Cs2HfCl6 (space group Fm-3m) by PBE => cell volume (Z = 4) 1237 Å³
Ru₇Ta (space group Fm3̄m, no. 225) by MS-B86bl => cell volume 447.4 Å³, number of atoms in the cell 32, volume per atom 13.98 Å³